Q: What does r2SCAN+rVV10 give for Al₂SbAs (space group I-42d, no. 122)?
A: The rms displacement at 298 K (Al, c) is 0.097 Å, the rms displacement at 298 K (Al, perpendicular to c) is 0.098 Å, the rms displacement at 298 K (Sb, c) is 0.093 Å, the rms displacement at 298 K (Sb, perpendicular to c) is 0.091 Å, the rms displacement at 298 K (As, c) is 0.088 Å and the rms displacement at 298 K (As, perpendicular to c) is 0.091 Å.

Task: estimate the r2SCAN+rVV10 result for C₉H₁₄Br₂O₂ (space group P-1, no. 2).
Answer: bulk modulus 11 GPa